First-principles data

ordered Hf₀.₄Zr₀.₄Ti₀.₂N (space group R3m), neutral H interstitial, 40-atom cell by r2SCAN meta-GGA => N(E) within ~0.4 eV of EF 0.310 states/eV per atom
CsCl-type nickel monoaluminide by DFT-LDA => N(E) within ~0.4 eV of EF 0.421 states/eV per atom
Mo3ReS6Se2 (space group Cm) by rVV10 => N(E) within ~0.4 eV of EF 0.289 states/eV per atom
CoCuIr4O8 (space group F-43m) by r2SCAN meta-GGA (remark: doubtful) => N(E) within ~0.4 eV of EF 0.367 states/eV per atom, degree of spin polarisation around EF -30.77 %
ordered TiTa₀.₅Nb₀.₅Ru₂ (space group P4/mmm), neutral Ti on the Nb site, 32-atom cell by r2SCAN meta-GGA => N(E) within ~0.4 eV of EF 0.644 states/eV per atom
niobium sulfide (Nb₂S₅) (space group Pmm2) by revTPSS => N(E) within ~0.4 eV of EF 0.361 states/eV per atom
cobalt copper oxide (CoCuO₄) (space group Cmmm), Au atom occupying a Cu lattice site, 1 in 4 by DFT (PBEsol) => N(E) within ~0.4 eV of EF 0.678 states/eV per atom, degree of spin polarisation around EF -25.15 %, net spin magnetic moment per cell 7.628 μ_B, maximum local spin moment 0.955 μ_B
Ni-Sn compound Ni₃Sn (space group Pmmn), neutral Ni vacancy (site 2 of 2), 32-atom cell by r2SCAN meta-GGA => N(E) within ~0.4 eV of EF 0.750 states/eV per atom
tantalum germanide (Ta₅Ge₃) (space group Fmmm), neutral Ta vacancy (4-fold site), 32-atom cell by DFT (PBE) => N(E) within ~0.4 eV of EF 0.393 states/eV per atom
A15 Mo₃Ge (space group Pm3̄n) by SCAN => N(E) within ~0.4 eV of EF 0.454 states/eV per atom
ordered HfSe₁.₂₅Te₀.₇₅ (space group Cm), P atom occupying a Se lattice site (site 3 of 5), 20% P by optB88-vdW => N(E) within ~0.4 eV of EF 0.285 states/eV per atom
CaCu5-type lanthanum pentanickel by r2SCAN meta-GGA => N(E) within ~0.4 eV of EF 0.823 states/eV per atom, degree of spin polarisation around EF -51.04 %, maximum local spin moment 0.436 μ_B
gallium-I by DFT-LDA => N(E) within ~0.4 eV of EF 0.230 states/eV per atom
Nb-Sn-Pb compound Nb₆SnPb (space group Pm3̄) by DFT (PBEsol) (remark: doubtful) => N(E) within ~0.4 eV of EF 1.029 states/eV per atom
strontium palladium arsenide (SrPd₂As₂) (space group Fmmm) by RPBE => N(E) within ~0.4 eV of EF 0.409 states/eV per atom
CsTe₂O₆ (space group R3̄m), As atom occupying a Te lattice site (site 1 of 2), 1 in 8 by r2SCAN meta-GGA => N(E) within ~0.4 eV of EF 0.070 states/eV per atom
ordered Ta₀.₅Nb₀.₅Ir₃ (space group Fm3̄m) by DFT-LDA => N(E) within ~0.4 eV of EF 0.401 states/eV per atom, enthalpy of mixing ΔH_mix from the Pm3̄m end members TaIr₃ and NbIr₃ 0.111 meV per atom
Fe-Mn-Pd-Ni compound FeMnPdNi (space group Pmmm) by DFT (PBEsol) => N(E) within ~0.4 eV of EF 1.150 states/eV per atom, degree of spin polarisation around EF -19.62 %, maximum local spin moment 3.256 μ_B
pyrite-type rhodium diselenide, on the lattice of OsSe2 by DFT (PBEsol) => N(E) within ~0.4 eV of EF 0.651 states/eV per atom
tantalum titanium carbide (Ta₃TiC₄) (space group Pm3̄m) by SCAN => N(E) within ~0.4 eV of EF 0.287 states/eV per atom
WC-type tantalum carbide by DFT (PBE) => N(E) within ~0.4 eV of EF 0.759 states/eV per atom
cobalt nickel platinum boride (Co₄NiPt₃B₄) (space group Amm2) by DFT (PBE) (remark: doubtful: the average over energy may be far from the value at the Fermi level itself, and can even change the other way) => N(E) within ~0.4 eV of EF 0.766 states/eV per atom, degree of spin polarisation around EF -39.51 %
Ti-Ru compound TiRu₂ (space group I4/mcm), on the lattice of TiSb2 by DFT-LDA => N(E) within ~0.4 eV of EF 1.680 states/eV per atom
pyrite-type copper disulfide, Te atom occupying a S lattice site, 12.5% Te by DFT-LDA => N(E) within ~0.4 eV of EF 0.490 states/eV per atom